full matrix elements in PBEsol, on HSE06's bands predicts that ordered ZnTe0.5Se0.5 (I-42d, No. 122) has an electron mobility calculated with full electron–phonon matrix elements of 1000 cm² V⁻¹ s⁻¹ and a hole mobility μh (full matrix elements) of 95 cm² V⁻¹ s⁻¹.
full matrix elements in PBEsol, on HSE06's bands gives delafossite AgAlO2 (R-3m, No. 166) (carriers: electrons) an electron mobility calculated with full electron–phonon matrix elements of 130 cm² V⁻¹ s⁻¹.
full matrix elements in PBEsol, on HSE06's bands predicts that zinc-blende MgSe (F-43m, No. 216) has an electron mobility calculated with full electron–phonon matrix elements of 330 cm² V⁻¹ s⁻¹ and a hole mobility μh (full matrix elements) of 17 cm² V⁻¹ s⁻¹.
full matrix elements in PBEsol, on HSE06's bands predicts that InP has an electron mobility calculated with full electron–phonon matrix elements of 4600 cm² V⁻¹ s⁻¹ and a hole mobility μh (full matrix elements) of 220 cm² V⁻¹ s⁻¹.